Computed values

Q: What does PBEsol give for Mg₃CdZn₂Se₆ (#1)?
A: The E_form is -0.92 eV atom⁻¹.

Task: estimate the r2SCAN+U result for Cr2Ti2O7 (P-1).
Answer: E_form -2.84 eV atom⁻¹

Q: What does HSE06 give for gadolinium hafnate (#227)?
A: The E_form is -3.63 eV atom⁻¹.

Task: estimate the HSE06 result for WMnNiAl (#216).
Answer: E_form 0.32 eV atom⁻¹

Task: estimate the SCAN+rVV10 result for RhCu2Al3 (Cmmm).
Answer: E_form -0.68 eV atom⁻¹

Task: estimate the r2SCAN result for ordered Ta₀.₅Nb₀.₅Mn₂ (#164).
Answer: E_form -0.07 eV atom⁻¹

Task: estimate the revTPSS result for barium thioaluminate (#97).
Answer: E_form -1.55 eV atom⁻¹

Task: estimate the WC result for Ni5Si (Pmmn) (remark: doubtful: it includes the strain energy of another functional's geometry).
Answer: E_form -0.31 eV atom⁻¹

Q: What does r2SCAN give for Ba3CrS5 (P63/mcm)?
A: The E_form is -1.86 eV atom⁻¹.

In the lab, Gd(IO3)3 (phase not stated) shows a formation enthalpy of -327 kcal/mol, or -1.09 eV/atom (298 K).
Task: estimate the r2SCAN result for gadolinium iodate (#14).
Answer: E_form -1.04 eV atom⁻¹

Task: estimate the HSE06 result for Ho₁₆Ga₃₁Sb (#8).
Answer: E_form -0.71 eV atom⁻¹

Q: What does r2SCAN give for CaTi₄O₉ (#85)?
A: The E_form is -3.26 eV atom⁻¹.

Q: What does r2SCAN give for Ca₂Au₅Zn₅ (#47)?
A: The E_form is -0.49 eV atom⁻¹.

Task: estimate the HSE06 result for Na₆OTe₂ (#225).
Answer: E_form -1.04 eV atom⁻¹

Q: What does r2SCAN+rVV10 give for C18H11BrCl2N2O (P-1)?
A: The E_form is -0.03 eV atom⁻¹.

Q: What does LDA give for Zr₂PtPdGe₂ (#187) (remark: doubtful: it includes the strain energy of another functional's geometry)?
A: The E_form is -0.87 eV atom⁻¹.

Q: What does r2SCAN give for SrPtCuGa₅ (#44)?
A: The E_form is -0.49 eV atom⁻¹.

Task: estimate the r2SCAN result for LaMgAuGa (#216).
Answer: E_form -0.63 eV atom⁻¹

Task: estimate the r2SCAN+rVV10 result for Ca₄ZnO₅ (#79).
Answer: E_form -2.90 eV atom⁻¹

Task: estimate the PBEsol result for ordered Sn₀.₅Si₀.₅Pb₃ (#38).
Answer: E_form 0.13 eV atom⁻¹

Task: estimate the r2SCAN result for Mg₂HgTe₃ (#119).
Answer: E_form -0.76 eV atom⁻¹

Task: estimate the r2SCAN result for KNaLaTaO₅ (#129).
Answer: E_form -3.00 eV atom⁻¹

Q: What does r2SCAN+rVV10 give for Cs₃Cu₂I₅ (#62)?
A: The E_form is -1.16 eV atom⁻¹.

Task: estimate the rev-vdW-DF2 result for Zr₃Se₄Te₂ (#12).
Answer: E_form -1.20 eV atom⁻¹

Task: estimate the r2SCAN result for AgMg₂AlS₄ (#121).
Answer: E_form -1.29 eV atom⁻¹

Experimentally, CaH2 (orthorhombic, C29 type, Pnma) has a formation enthalpy of -45.1 kcal/mol.
Task: estimate the HSE06+D3 result for calcium hydride (#225).
Answer: E_form -0.66 eV atom⁻¹

Q: What does r2SCAN+rVV10 give for SrGeS3 (C2/m)?
A: The E_form is -1.24 eV atom⁻¹.

Task: estimate the r2SCAN result for Ga₂SnTe (#122).
Answer: E_form -0.19 eV atom⁻¹

Q: What does BLYP give for SrPt2In2 (I4/mmm)?
A: The E_form is -0.76 eV atom⁻¹.

Q: What does PBEsol give for CsRbZn₂SbP (#164)?
A: The E_form is -0.33 eV atom⁻¹.

Task: estimate the r2SCAN+rVV10 result for GaSbS (#36).
Answer: E_form -0.42 eV atom⁻¹

Q: What does BEEF-vdW give for In₂Zr₂Se₃S₃ (#6)?
A: The E_form is -0.90 eV atom⁻¹.